Computed values

* triclinic C12H12ClNO3 (P-1): HSE06 computed smallest direct gap 3.51 eV, computed E_g (with SOC) 3.51 eV
* BaCe2ZnS5 (I4/mcm): HSE06 computed smallest direct gap 2.21 eV